tetragonal Ag2CaF8 (P4/mcc); r2SCAN meta-GGA; distance to the convex hull 0.0 meV/atom; E_coh 3.39 eV atom⁻¹; ρ_calc 4.10 g/cm³